Computed values

According to DFT (r2SCAN), orthorhombic praseodymium tungsten nitride PrWN3 in Pnma has a cell volume per atom of 12.5 A^3/atom.
At the MACE-MPA-0 (machine-learned potential) level, tetragonal titanium germanide Ti8Ge in I4/mmm (remark: doubtful: it relaxed to a cell whose proportions differ from the given one's by over 8%) shows a cell volume per atom of 16.6 A^3/atom.